DFT results

BLYP gives Mg₃Cd₂HgSe₆ (No. 156) an electron effective mass of 0.09 mₑ.